DFT results

* CdSn4Te5 in I4/m: r2SCAN+rVV10 lowest plasma frequency ωp along any direction 1.47 eV, plasma frequency maximized over polarization directions 1.74 eV, plasma frequency ωp along a 1.74 eV, ωp,b 1.74 eV, plasma frequency along the c axis 1.47 eV, √⟨v_F²⟩ 6.97 10⁵ m/s
* ScPo in P6_3/mmc: r2SCAN lowest plasma frequency ωp along any direction 1.99 eV, plasma frequency maximized over polarization directions 3.93 eV, ρλ product 23.7 10⁻¹⁶ Ω m², resistivity × electron MFP, best axis 12.9 10⁻¹⁶ Ω m², resistivity times electron mean free path along the axis where the product is largest 41.0 10⁻¹⁶ Ω m², √⟨v_F²⟩ 3.51 10⁵ m/s